{"formula": "Pt2TeI2", "sg": "I-4m2", "xc": "r2SCAN+D4", "ρ_calc [g/cm^3]": 8.40, "energy above the convex hull of competing phases [meV per atom]": 39}
{"formula": "orthorhombic Y3Ir", "sg": "Pnma, no. 62", "xc": "r²SCAN", "ρ_calc [g/cm^3]": 7.01, "energy above the convex hull of competing phases [meV per atom]": 2, "atomization energy per atom [eV per atom]": 5.47, "density of states at the Fermi energy [per eV per atom]": 0.98}
{"formula": "tetragonal GaSbO4", "sg": "P-42_1m, no. 113", "experiment": "GaSbO4 (tetragonal, P42/mnm): density = 6.57 g/cm³ (powder, from lattice parameters, X-ray density)", "xc": "r²SCAN", "ρ_calc [g/cm^3]": 6.57, "energy above the convex hull of competing phases [meV per atom]": -102, "atomization energy per atom [eV per atom]": 4.59}
{"formula": "cubic TlNiCl3", "sg": "Pm-3m, no. 221", "xc": "r2SCAN+U", "ρ_calc [g/cm^3]": 5.40, "energy above the convex hull of competing phases [meV per atom]": 43}
{"formula": "rock-salt PbTe", "experiment": "density = 8.16 g/cm³ (altaite, 293 K), a = 6.462 Å (rocksalt, 300 K)", "xc": "PBEsol", "ρ_calc [g/cm^3]": 8.341, "mean distance to the closest neighbouring atom [Å]": 3.218, "a-axis length [Å]": 6.436, "average distance from the Te site to its 6 nearest neighbors [Å]": 3.218}
{"formula": "trigonal KFeIO6", "sg": "P312, no. 149", "xc": "r²SCAN", "ρ_calc [g/cm^3]": 4.04, "energy above the convex hull of competing phases [meV per atom]": 1, "atomization energy per atom [eV per atom]": 3.67}
{"formula": "monoclinic K4P2O7", "sg": "Cm, no. 8", "experiment": "K4P2O7 (phase not stated): density = 2.33 g/cm³", "xc": "r²SCAN", "ρ_calc [g/cm^3]": 2.49, "atomization energy per atom [eV per atom]": 4.71}
{"formula": "Ti2MoB6", "sg": "P6/mmm", "xc": "r²SCAN", "ρ_calc [g/cm^3]": 5.55, "energy above the convex hull of competing phases [meV per atom]": 32, "atomization energy per atom [eV per atom]": 6.65, "density of states at the Fermi energy [per eV per atom]": 0.30}
{"formula": "RbAu3Se2", "sg": "P-3m1", "xc": "r²SCAN", "ρ_calc [g/cm^3]": 7.78, "energy above the convex hull of competing phases [meV per atom]": -23, "atomization energy per atom [eV per atom]": 3.18}
{"formula": "hexagonal EuPtSi", "sg": "P-6m2, no. 187", "xc": "PBE", "ρ_calc [g/cm^3]": 9.50, "energy above the convex hull of competing phases [meV per atom]": 70, "atomization energy per atom [eV per atom]": 4.99, "density of states at the Fermi energy [per eV per atom]": 1.16}
{"formula": "triclinic La2IO6Cl", "sg": "P1, no. 1", "xc": "r²SCAN", "ρ_calc [g/cm^3]": 5.42, "energy above the convex hull of competing phases [meV per atom]": 37, "atomization energy per atom [eV per atom]": 4.90}
{"formula": "orthorhombic CsAu", "sg": "Cmcm, no. 63", "experiment": "CsAu (CsCl type, Pm-3m): density = 7.065 g/cm³", "xc": "PBE", "ρ_calc [g/cm^3]": 6.50, "energy above the convex hull of competing phases [meV per atom]": -72, "atomization energy per atom [eV per atom]": 2.21}
{"formula": "rhombohedral Na2O2", "sg": "R-3, no. 148", "experiment": "Na2O2 (hexagonal, P-62m): density = 2.6 g/cm³", "xc": "r2SCAN+rVV10", "ρ_calc [g/cm^3]": 2.17, "atomization energy per atom [eV per atom]": 3.11}
{"formula": "tetragonal Ta4Ni2H3", "sg": "P-4m2, no. 115", "xc": "r²SCAN", "ρ_calc [g/cm^3]": 13.87, "energy above the convex hull of competing phases [meV per atom]": 86, "atomization energy per atom [eV per atom]": 5.52, "density of states at the Fermi energy [per eV per atom]": 0.32}
{"formula": "tetragonal AgYTe2", "sg": "P-42_1m, no. 113", "experiment": "density = 6.45 g/cm³ (tetragonal, AgGdTe2 type, X-ray)", "xc": "r²SCAN", "ρ_calc [g/cm^3]": 6.27, "energy above the convex hull of competing phases [meV per atom]": 1, "atomization energy per atom [eV per atom]": 3.98}
{"formula": "monoclinic SrPt2Sn2", "sg": "C2/m, no. 12", "xc": "r²SCAN", "ρ_calc [g/cm^3]": 9.90, "energy above the convex hull of competing phases [meV per atom]": 57, "atomization energy per atom [eV per atom]": 4.74, "density of states at the Fermi energy [per eV per atom]": 0.42}